DFT results

| compound | space group | method | result |
|---|---|---|---|
| NbSiAs | P4/nmm | DFT (PBEsol) | Allen–Dynes logarithmic average frequency 20.1 meV; electron–phonon coupling constant times mean square phonon energy 116 meV² |
| Pd2Y3 | R-3 | DFT (PBEsol) | Allen–Dynes logarithmic average frequency 8.5 meV; intrinsic London penetration depth 133 nm; ξ_0 (clean limit) 81 nm; relative width of the superconducting gap distribution on the Fermi surface 22 %; electron–phonon coupling constant times mean square phonon energy 79 meV² |